Calculated properties

[r²SCAN] Sc3IF8 (space group I4mm, no. 107): calculated band gap = 1.81 eV